Computed values

According to HSE06 hybrid DFT, InNbO4 (space group P2/c) has a unit cell volume of 144.1 Å³, a number of formula units Z of 2 and a volume per atom of 12.01 Å³. At the r2SCAN meta-GGA level, Na8Fe3S8 (space group C2) shows a unit cell volume (38 atoms) of 812.4 Å³ and a volume per atom of 21.38 Å³. According to DFT (PBEsol), CuAu-ordered InGaSb2 (space group P-4m2) has a unit cell volume of 126.1 Å³ and a number of atoms in the cell of 4. According to MS1, magnesium thallium phosphide (MgTl2P2) (space group No. 194) has a unit cell volume of 241.5 Å³ and a number of formula units Z of 2. At the DFT (PBEsol) level, scandium bismuth selenide (Sc6BiSe3) (space group No. 11) shows a unit cell volume (Z = 2) of 437.4 Å³. At the HSE06 hybrid DFT level, scandium aluminum oxide (ScAl3O6) (space group No. 33) shows a unit cell volume (Z = 4) of 391.6 Å³. According to r2SCAN meta-GGA, scandium indium telluride (ScInTe2) (space group No. 166) has a unit cell volume (hexagonal axes) of 370.1 Å³ and a number of atoms in the cell of 12. According to r2SCAN meta-GGA, magnesium orthosilicate (space group No. 122) has a unit cell volume of 310.3 Å³ and a number of atoms in the cell of 28. According to HSE06 hybrid DFT, Fe4GaZn intermetallic (space group No. 2) has a unit cell volume (6 atoms) of 78.41 Å³. According to r2SCAN meta-GGA, Na3Y2Co9O18 (space group C2/m) has a unit cell volume of 652.2 Å³, a number of formula units Z of 2 and a volume per atom of 10.19 Å³. According to r2SCAN meta-GGA, GaAlB2O6 (space group No. 15) has a unit cell volume of 310.0 Å³, a number of formula units Z of 4 and a volume per atom of 7.750 Å³. According to DFT-LDA, hafnium titanium silicide (HfTiSi2) (space group No. 65) has a unit cell volume of 122.1 Å³, a number of atoms in the cell of 8 and a volume per atom of 15.27 Å³. According to r2SCAN meta-GGA, La3O2(O2)3 (space group Cm) has a unit cell volume of 313.9 Å³ and a number of atoms in the cell of 22. According to HSEsol, rubidium magnesium phosphide (Rb4MgP2) (space group No. 166) has a unit cell volume (hexagonal axes, 21 atoms) of 834.5 Å³. At the HSE06 hybrid DFT level, calcium cadmium silicide (Ca2CdSi) (space group No. 225) shows a unit cell volume (16 atoms) of 406.1 Å³. According to DFT (PBEsol), magnesium cadmium mercury selenide (MgCd2HgSe4) (space group No. 8) has a unit cell volume of 446.0 Å³ and a number of formula units Z of 2. According to WC, TaNb2 intermetallic (space group No. 227) has a unit cell volume of 437.7 Å³ and a number of formula units Z of 8. According to DFT (PBE), TiTaRu2 intermetallic (space group No. 225) has a unit cell volume of 245.3 Å³ and a number of formula units Z of 4. According to HSE06+D3, C5BCl2MnO5 (space group No. 43) has a unit cell volume of 1973 Å³, a number of atoms in the cell of 112 and a volume per atom of 17.61 Å³. According to r²SCAN+rVV10, lanthanum iridium boride (LaIr3B2) (space group No. 191) has a unit cell volume of 82.62 Å³ and a number of atoms in the cell of 6. According to rev-vdW-DF2, ScHSSe (space group No. 36) has a unit cell volume (16 atoms) of 343.1 Å³. According to r²SCAN+U, cobalt chromium vanadium oxide (Co2CrVO8) (space group No. 8) has a unit cell volume of 271.7 Å³ and a number of formula units Z of 2. At the r²SCAN+D4 level, Ga2TeSe (space group No. 187) shows a unit cell volume of 220.0 Å³, a number of formula units Z of 2 and a volume per atom of 27.50 Å³. At the AM05 level, Ti3MoCo2 intermetallic (space group No. 123) shows a unit cell volume (6 atoms) of 81.38 Å³ and a volume per atom of 13.56 Å³. According to r2SCAN meta-GGA, promethium tantalum bromide (PmTaBr8) (space group No. 2) has a unit cell volume of 1452 Å³, a number of formula units Z of 4 and a volume per atom of 36.31 Å³. At the DFT (PBE) level, erbium niobate (space group No. 65) shows a unit cell volume of 161.0 Å³ and a number of formula units Z of 2. According to r²SCAN+rVV10, K2AgBi intermetallic (space group No. 63) has a unit cell volume of 556.8 Å³ and a number of atoms in the cell of 16. According to DFT (PBEsol), Ti4Rh4As3P (space group No. 6) has a unit cell volume of 172.3 Å³ and a number of atoms in the cell of 12. According to r²SCAN+U, gallium ruthenium niobium oxide (GaRuNbO6) (space group No. 2) has a unit cell volume (Z = 2) of 194.6 Å³. At the MACE-MPA-0 (machine-learned potential) level, barium silver arsenide (Ba2AgAs) (space group No. 225) shows a unit cell volume of 543.6 Å³ and a number of formula units Z of 4. At the r2SCAN meta-GGA level, BaNi2Sn2 intermetallic (space group No. 63) shows a unit cell volume of 468.0 Å³, a number of formula units Z of 4 and a volume per atom of 23.40 Å³. According to DFT (PBEsol), zirconium niobium ruthenium carbide (ZrNbRuC) (space group No. 187) has a unit cell volume (Z = 2) of 114.1 Å³.